Calculated properties

| compound | symmetry | method | real relative permittivity (n² − k²) at 633 nm | imaginary dielectric function ε2(633 nm) |
|---|---|---|---|---|
| La₈CoIr₂ | C2/m, No. 12 | r2SCAN | -7.0 | 20 |